First-principles data

According to r²SCAN, the 99Ru Mössbauer spectrum of Ru5ZnZr6 (space group Immm, No. 71) has an average isomer shift relative to Ru metal of 0.00 mm/s.
According to optB88-vdW, L12 trinickel aluminide (remark: doubtful: the average over energy may be far from the value at the Fermi level itself, and can even change the other way) has a spin polarisation near the Fermi level of -23.52 %.
At the HSE level, Cl6MnRb2Zn (space group Fm-3m, No. 225) shows a largest sphere-integrated Mn moment magnitude of 4.47 μ_B.
At the r2SCAN+U level, BaMoNaO6W (space group F-43m, No. 216) shows a theoretical smallest direct gap of 1.66 eV.